Computed values

Calculations on triclinic HfZr₃O₈ (P1, no. 1) (temperature: 600 K) with DFT-r2SCAN yield a median free path ℓ of the phonons that carry heat of 18 nm, a median v_g of heat-carrying phonons of 3.4 km/s and a thermal-conductivity-weighted median phonon lifetime of 4.4 ps.
With DFT-r2SCAN, we obtain for cubic Y₃MgO (Pm3̄m, no. 221) a vibrational contribution to the free energy at 50 K of 34 meV per atom, a vibrational contribution to the free energy at 100 K of 31 meV per atom, a vibrational contribution to the free energy at 200 K of 14 meV per atom, a vibrational contribution to the free energy at 298 K of -14 meV per atom, a vibrational contribution to the free energy at 600 K of -141 meV per atom and a vibrational contribution to the free energy at 1000 K of -369 meV per atom.
With r2SCAN+rVV10, we obtain for monoclinic Ta₂VTe₆ (C2/m, no. 12) a Ta 5d projected DOS at the Fermi level (states/eV per Ta atom) of 0.47, a V 3d projected DOS at the Fermi level (states/eV per V atom) of 0.42, a Te 5s projected DOS at the Fermi level (states/eV per Te atom) of 0.005 and a Te 5p projected DOS at the Fermi level (states/eV per Te atom) of 0.15.
Calculations on rhombohedral SrRuPb₂O₆ (R3̄, no. 148) with DFT-PBEsol yield a K_0 of 89 GPa.